hexagonal La2O3, silicon in an interstitial position (Si_i) by DD-RSH-CAM (remark: further charges may be stable) → trap level Et − Ev (+2/+4) 4.16 eV, trap depth Ec − Et (+2/+4) 2.14 eV, trap level Et − Ev (0/+2) 5.06 eV, trap depth Ec − Et (0/+2) 1.23 eV
Ag2CdSnS4 (I-42m), In on Cd's site by HSE06 → trap level Et − Ev (0/+1) 1.29 eV, trap depth Ec − Et (0/+1) 0.02 eV
zircon-type ScVO4, missing vanadium atom (Va_V) by HSE06 (remark: further charges may be stable) → trap level Et − Ev (+2/+3) 0.90 eV, trap depth Ec − Et (+2/+3) 3.35 eV, trap level Et − Ev (+1/+2) 1.65 eV, trap depth Ec − Et (+1/+2) 2.60 eV, trap level Et − Ev (−1/+1) 2.72 eV, trap depth Ec − Et (−1/+1) 1.53 eV
amorphous SnO2, copper in an interstitial position (Cu_i), mean across sites by HSE06 (remark: this method failed its lab check; a learned potential made the glass; often metastable) → trap level Et − Ev (+1/+2) 2.65 eV, trap depth Ec − Et (+1/+2) -0.34 eV
kesterite Cu2ZnGeS4 (I-4), Fe on Zn's site by r2SCAN with HSE06 band edges → trap level Et − Ev (0/+1) 0.43 eV, trap depth Ec − Et (0/+1) 1.47 eV, trap level Et − Ev (−1/0) 1.73 eV, trap depth Ec − Et (−1/0) 0.18 eV
Li4WO5 (P-1), interstitial Li by r2SCAN with HSE06 band edges (remark: further charges may be stable) → trap level Et − Ev (0/+1) 3.88 eV, trap depth Ec − Et (0/+1) 1.18 eV
HgCd2Se2S (Cmc21), indium substituting for cadmium (InCd) by DD-RSH-CAM → trap level Et − Ev (0/+1) 1.59 eV, trap depth Ec − Et (0/+1) 0.00 eV
SrAgSF (P4/nmm), O on F's site by HSE06 (remark: further charges may be stable; The perfect crystal gains by a distortion that a defect or a carrier set off in another calculation, so it is probably unstable at 0 K, and these numbers are for the undistorted form) → trap level Et − Ev (−1/0) 0.05 eV, trap depth Ec − Et (−1/0) 2.27 eV
beta-Si3N4, phosphorus-silicon pair (PSi–SiN) by HSE06 (remark: P_Si–Si_N(-1) can rearrange into a lower defect; P_Si–Si_N(-2) can rearrange into a lower defect; P_Si–Si_N can rearrange into a lower defect) → trap level Et − Ev (−2/−1) 4.89 eV, trap depth Ec − Et (−2/−1) 0.88 eV
AgZn2AlTe4 (I-42m), Zn on Al's site by r2SCAN+rVV10 with HSE06 band edges → trap level Et − Ev (−1/0) 0.05 eV, trap depth Ec − Et (−1/0) 2.03 eV
CaF2 (Fm-3m), interstitial Cu by r2SCAN with HSE06 band edges → trap level Et − Ev (−1/0) 7.50 eV, trap depth Ec − Et (−1/0) 1.94 eV
chalcopyrite ZnSnP2 (I-42d), interstitial tin (Sn_i) by HSE06 → trap level Et − Ev (+3/+4) 0.39 eV, trap depth Ec − Et (+3/+4) 1.28 eV
BaSi2O5 (Pnma), arsenic substituting for silicon (AsSi) by HSE06 → trap level Et − Ev (−1/+1) 3.73 eV, trap depth Ec − Et (−1/+1) 2.88 eV
BaSrO2 (R-3m), chlorine substituting for oxygen (ClO) by HSE06 → trap level Et − Ev (0/+1) 4.00 eV, trap depth Ec − Et (0/+1) 0.00 eV
monoclinic HfO2 (P21/c), silver in an interstitial position (Ag_i) by DD-RSH-CAM (remark: further charges may be stable) → trap level Et − Ev (+2/+3) 1.50 eV, trap depth Ec − Et (+2/+3) 5.37 eV, trap level Et − Ev (+1/+2) 2.13 eV, trap depth Ec − Et (+1/+2) 4.73 eV, trap level Et − Ev (−1/+1) 5.57 eV, trap depth Ec − Et (−1/+1) 1.30 eV
InSbSe (Pm), missing antimony atom (VSb), Wyckoff position 1a (0.2, 0, 0.39) by r2SCAN+rVV10 with HSE06 band edges → trap level Et − Ev (−1/0) 0.63 eV, trap depth Ec − Et (−1/0) 0.72 eV
ScInSe2 (R3m), missing selenium atom (VSe), Wyckoff position 3a (0, 0, 0.6) by r2SCAN+rVV10 with HSE06 band edges (remark: further charges may be stable) → trap level Et − Ev (+1/+2) 0.39 eV, trap depth Ec − Et (+1/+2) 0.01 eV, trap level Et − Ev (0/+1) 0.39 eV, trap depth Ec − Et (0/+1) 0.00 eV
4H-SiC, silicon-on-carbon antisite defect (SiC), Wyckoff position 2a (0, 0, 0.19) by DD-RSH-CAM (remark: further charges may be stable) → trap level Et − Ev (0/+1) 0.49 eV, trap depth Ec − Et (0/+1) 2.87 eV
2H-WS2 (P63/mmc), interstitial Si by DD-RSH-CAM → trap level Et − Ev (+1/+2) 0.90 eV, trap depth Ec − Et (+1/+2) 0.71 eV
Sr5Ga6O14 (P21/c), magnesium substituting for gallium (MgGa), site multiplicity 4, Wyckoff letter e, coordinates 0.27 0.09 0.75 by r2SCAN with HSE06 band edges → trap level Et − Ev (−1/0) 1.38 eV, trap depth Ec − Et (−1/0) 3.39 eV
monoclinic GeSe2O6 (P21/c), Tb-on-Ge substitution by r2SCAN with HSE06 band edges (remark: 4f levels left out) → trap level Et − Ev (−1/0) 1.33 eV, trap depth Ec − Et (−1/0) 4.50 eV
double perovskite Sr2InNbO6 (P21/c), titanium substituting for niobium (TiNb) by HSE06 (remark: further charges may be stable) → trap level Et − Ev (−1/+1) 1.14 eV, trap depth Ec − Et (−1/+1) 4.14 eV
Y3Au3Sb4 (I-43d), missing antimony atom (VSb) by r2SCAN with HSE06 band edges (remark: further charges may be stable) → trap level Et − Ev (0/+1) 0.63 eV, trap depth Ec − Et (0/+1) 0.34 eV, trap level Et − Ev (−1/0) 0.75 eV, trap depth Ec − Et (−1/0) 0.22 eV, trap level Et − Ev (−2/−1) 0.93 eV, trap depth Ec − Et (−2/−1) 0.04 eV
Li5TaO5 (C2/m), missing oxygen atom (VO), 4i Wyckoff site with reduced coordinates (0.16, 0, 0.82) by r2SCAN with HSE06 band edges → trap level Et − Ev (+1/+2) 3.75 eV, trap depth Ec − Et (+1/+2) 1.61 eV, trap level Et − Ev (0/+1) 4.48 eV, trap depth Ec − Et (0/+1) 0.89 eV, trap level Et − Ev (−1/0) 4.96 eV, trap depth Ec − Et (−1/0) 0.41 eV
NdEr3S6 (P21/m), missing erbium atom (VEr), site multiplicity 2, Wyckoff letter e, coordinates 0.44 0.25 0.33 by HSE06 (remark: 4f levels left out) → trap level Et − Ev (−3/−1) 1.11 eV, trap depth Ec − Et (−3/−1) 0.69 eV
BaHf(BO3)2 (R-3c), missing boron atom (VB) by HSE06 (remark: further charges may be stable) → trap level Et − Ev (+1/+2) 1.13 eV, trap depth Ec − Et (+1/+2) 5.47 eV, trap level Et − Ev (−1/+1) 2.28 eV, trap depth Ec − Et (−1/+1) 4.31 eV, trap level Et − Ev (−3/−1) 2.82 eV, trap depth Ec − Et (−3/−1) 3.77 eV
HfSnO4 (Cmmm), aluminum substituting for tin (AlSn) by DD-RSH-CAM (remark: further charges may be stable) → trap level Et − Ev (0/+1) 1.29 eV, trap depth Ec − Et (0/+1) 4.11 eV, trap level Et − Ev (−1/0) 1.83 eV, trap depth Ec − Et (−1/0) 3.58 eV
KScO2 (R-3m), Sc on K's site by r2SCAN with HSE06 band edges → trap level Et − Ev (+1/+2) 4.22 eV, trap depth Ec − Et (+1/+2) 1.14 eV, trap level Et − Ev (0/+1) 4.55 eV, trap depth Ec − Et (0/+1) 0.82 eV, trap level Et − Ev (−1/0) 4.95 eV, trap depth Ec − Et (−1/0) 0.41 eV
Si, carbon-nitrogen pair (C_Si–N_i) by r2SCAN → trap level Et − Ev (0/+1) 0.16 eV, trap level Et − Ev (−1/0) 0.67 eV
RbSmMo2O8 (Pbcn), Sm vacancy by r2SCAN with HSE06 band edges (remark: further charges may be stable; 4f levels left out) → trap level Et − Ev (−3/−2) 2.50 eV, trap depth Ec − Et (−3/−2) 2.61 eV
shcherbinaite (V2O5), nitrogen substituting for oxygen (N_O), site multiplicity 4, Wyckoff letter e, coordinates 0.25 0.57 1.0 by HSE06 → trap level Et − Ev (+2/+3) 1.80 eV, trap depth Ec − Et (+2/+3) 1.46 eV
chalcopyrite AgAlSe2 (I-42d), missing selenium atom (VSe) by HSE06 → trap level Et − Ev (0/+2) 0.94 eV, trap depth Ec − Et (0/+2) 1.37 eV, trap level Et − Ev (−1/0) 1.98 eV, trap depth Ec − Et (−1/0) 0.32 eV